Calculated properties

Q: What does DFT-r2SCAN give for CrVTe2I in No. 62?
A: The volume of the conventional unit cell (Z = 4) is 561.0 Å³.

Task: estimate the DFT-r2SCAN result for ZrMn2Al5 in No. 139.
Answer: volume of the conventional unit cell 245.4 Å³ and number of formula units Z 2

Task: estimate the SevenNet-0 (machine-learned potential) result for samarium disulfide in No. 14.
Answer: volume of the conventional unit cell (Z = 4) 256.2 Å³ and volume per atom 21.35 Å³

Q: What does r2SCAN+rVV10 give for NaWS4 in P1?
A: The volume of the conventional unit cell (Z = 4) is 509.0 Å³.

Task: estimate the DFT-PBE result for BaCu3Ga4 in No. 123.
Answer: volume of the conventional unit cell (Z = 1) 155.0 Å³ and volume per atom 19.38 Å³

Q: What does PET-OMAD-S (machine-learned potential) give for V3Sb in No. 63?
A: The volume of the conventional unit cell (Z = 4) is 236.2 Å³.

Task: estimate the DFT-r2SCAN result for Fe4Co3Ni in No. 139.
Answer: volume of the conventional unit cell (Z = 2) 182.6 Å³ and volume per atom 11.41 Å³

Task: estimate the DFT-r2SCAN result for Ga3Al2P3As2 in No. 160.
Answer: volume of the conventional unit cell (hexagonal axes, 30 atoms) 638.8 Å³ and volume per atom 21.29 Å³

Q: What does r2SCAN+SOC give for ZrTiZn in No. 107?
A: The volume of the conventional unit cell (6 atoms) is 109.5 Å³.

Q: What does DFT-r2SCAN give for BaZn4O5 in No. 82?
A: The volume of the conventional unit cell (20 atoms) is 271.6 Å³.

Task: estimate the MACE-MPA-0+D3(BJ) (machine-learned potential) result for GeSnO4 in No. 11 (remark: doubtful).
Answer: volume of the conventional unit cell 148.7 Å³ and number of formula units Z 2

Q: What does SevenNet-0 (machine-learned potential) give for YTaO4 in P-4m2?
A: The volume of the conventional unit cell (Z = 1) is 69.64 Å³ and the volume per atom is 11.61 Å³.

Q: What does DFT-PBE give for Li4Ni5Al11 in No. 87?
A: The volume of the conventional unit cell (Z = 2) is 516.0 Å³.

Task: estimate the DFT-PBEsol result for NaLa2TaSO5 in No. 7.
Answer: volume of the conventional unit cell (20 atoms) 326.7 Å³

Task: estimate the DFT-PBE result for zirconium silicate in No. 149.
Answer: volume of the conventional unit cell 284.7 Å³ and number of atoms in the cell 12

Task: estimate the DFT-PBEsol result for CaCd2ZnS4 in No. 160.
Answer: volume of the conventional unit cell (hexagonal axes) 587.7 Å³ and number of atoms in the cell 24

Q: What does vdW-DF2 give for Ti4ZnSiC2 in No. 187?
A: The volume of the conventional unit cell (Z = 1) is 113.9 Å³.

Task: estimate the HSE12 result for Li5PTe in P4/mmm.
Answer: volume of the conventional unit cell (Z = 1) 117.6 Å³

Task: estimate the DFT-r2SCAN result for Hf3ZrAu2 in No. 99.
Answer: volume of the conventional unit cell 123.1 Å³ and number of atoms in the cell 6

Q: What does DFT-PBE give for Lu9W4Mn in No. 194?
A: The volume of the conventional unit cell is 652.4 Å³ and the number of atoms in the cell is 28.

Task: estimate the r2SCAN+U result for Sr3NiScO6 in No. 15.
Answer: volume of the conventional unit cell 583.4 Å³ and number of atoms in the cell 44

Q: What does AM05 give for YMoN3 in No. 63?
A: The volume of the conventional unit cell (Z = 4) is 264.8 Å³.

Task: estimate the r2SCAN50 result for NaLi5O6 in No. 155.
Answer: volume of the conventional unit cell (hexagonal axes) 317.3 Å³, number of atoms in the cell 36 and volume per atom 8.815 Å³

Task: estimate the DFT-PBE result for Zn2SSe in No. 160.
Answer: volume of the conventional unit cell (hexagonal axes) 261.6 Å³, number of atoms in the cell 12 and volume per atom 21.80 Å³